First-principles data

## CsTa3O6(SeO3)2 [P-3m1], interstitial Cs, in the growth that favours it most
r2SCAN with HSE06 band edges results
remark: further charges may be stable
formation energy at the VBM for charge state +1: 0.00 eV

## monoclinic Bi₂AsS₂ [C2/m], point defect V_S, 4i, frac. coords. 0.33 0 0.42, growth conditions minimizing the defect's E_form
r2SCAN+rVV10 with HSE06 band edges results
formation energy at the VBM for charge state +2: 0.98 eV
formation energy at the VBM for charge state +1: 1.13 eV
formation energy at the VBM for charge state 0: 0.88 eV

## orthorhombic BaCuScTe₂Se [Cmcm], point defect F_Te, growth conditions giving the lowest defect formation energy
r2SCAN+rVV10 with HSE06 band edges results
formation energy at the VBM for charge state +1: 1.30 eV
formation energy at the VBM for charge state 0: 2.29 eV
formation energy at the VBM for charge state -1: 4.04 eV

## orthorhombic CH₁₀AlFN₂O₆P₂ [Cmcm], point defect Mg_Al, atomic chemical potentials pinned by the products of host decomposition
r2SCAN+rVV10 with HSE06 band edges results
remark: further charges may be stable
formation energy at the VBM for charge state 0: 2.52 eV
formation energy at the VBM for charge state -1: 4.67 eV

## monoclinic strontium copper zinc oxide Sr₉Cu₂Zn₄O₁₄ [C2/m], point defect Li_Sr, 4i, frac. coords. 0.19 0 0.07, growth conditions minimizing the defect's E_form
r2SCAN with HSE06 band edges results
remark: further charges may be stable
formation energy at the VBM for charge state +1: 2.32 eV
formation energy at the VBM for charge state 0: 1.47 eV
formation energy at the VBM for charge state -1: 2.60 eV

## tetragonal Ba₄In₂Te₂Se₅ [P4/mbm], point defect La_Ba, 4g site at (0.15, 0.66, 0), under growth conditions most favorable to the defect
r2SCAN+rVV10 with HSE06 band edges results
formation energy at the VBM for charge state +2: -0.91 eV
formation energy at the VBM for charge state +1: -1.30 eV
formation energy at the VBM for charge state -1: 2.88 eV

## orthorhombic SrCuScSe₂S [Cmcm], point defect V_Se, growth conditions giving the lowest defect formation energy
r2SCAN with HSE06 band edges results
remark: further charges may be stable
formation energy at the VBM for charge state +2: 0.80 eV
formation energy at the VBM for charge state +1: 1.74 eV
formation energy at the VBM for charge state 0: 2.76 eV

## Sm3Au3Bi4 [I-43d], Pr on Sm's site, in the growth that favours it most
r2SCAN+rVV10 with HSE06 band edges results
formation energy at the VBM for charge state 0: 0.00 eV

## rhombohedral SrCaNF [R3m], point defect Hᵢ, growth conditions giving the lowest defect formation energy
r2SCAN with HSE06 band edges results
remark: further charges may be stable
formation energy at the VBM for charge state +1: -1.18 eV
formation energy at the VBM for charge state -1: 2.55 eV

## hexagonal tungsten molybdenum selenide WMoSe₄ [P-6m2], point defect Ni_W, growth conditions giving the lowest defect formation energy
r2SCAN+rVV10 with HSE06 band edges results
formation energy at the VBM for charge state -1: 3.10 eV

## Mg2TeS [P3m1], Mn on Mg's site, site 1b at 1/3 2/3 0.44, in the growth that favours it most
r2SCAN+rVV10 with HSE06 band edges results
formation energy at the VBM for charge state -1: 2.94 eV

## rhombohedral MgZnTeSe [R3m], point defect N_Te, growth conditions giving the lowest defect formation energy
r2SCAN+rVV10 with HSE06 band edges results
formation energy at the VBM for charge state 0: 2.83 eV
formation energy at the VBM for charge state -1: 2.94 eV

## orthorhombic yttrium scandium oxide YScO₃ [Ibca], point defect Hᵢ, growth conditions giving the lowest defect formation energy
r2SCAN with HSE06 band edges results
formation energy at the VBM for charge state +1: -2.19 eV
formation energy at the VBM for charge state -1: 4.97 eV

## tetragonal calcium zirconium vanadium oxide CaZrV₂O₈ [I-4m2], point defect Cr_Zr, growth conditions giving the lowest defect formation energy
r2SCAN with HSE06 band edges results
formation energy at the VBM for charge state +1: 1.90 eV
formation energy at the VBM for charge state 0: 2.79 eV
formation energy at the VBM for charge state -1: 4.67 eV
formation energy at the VBM for charge state -2: 8.37 eV

## tetragonal MgCdSi₂As₄ [I-4], point defect V_Cd, growth conditions giving the lowest defect formation energy
r2SCAN with HSE06 band edges results
formation energy at the VBM for charge state +2: 2.49 eV
formation energy at the VBM for charge state +1: 2.91 eV
formation energy at the VBM for charge state 0: 2.62 eV
formation energy at the VBM for charge state -1: 2.73 eV
formation energy at the VBM for charge state -2: 3.18 eV

## sulvanite Cu₃NbTe₄, point defect V_Nb, growth conditions giving the lowest defect formation energy
r2SCAN+rVV10 with HSE06 band edges results
formation energy at the VBM for charge state -2: 3.60 eV
formation energy at the VBM for charge state -3: 5.40 eV
formation energy at the VBM for charge state -4: 7.43 eV